DFT results

| compound | space group | method | result |
|---|---|---|---|
| Ba2CaMg3Sn4 intermetallic | P-4m2 | r2SCAN | interband ε_2 at 0.5 eV 19; interband ε_2 at 0.75 eV 9.7; interband ε_2 at 1 eV 6.8; interband ε_2 at 1.25 eV 6.0; interband ε_2 at 1.5 eV 11; interband ε_2 at 2 eV 17 |
| Hf(SeO3)2 (hafnium selenite) | R3 | r2SCAN+rVV10 | compression modulus 29 GPa |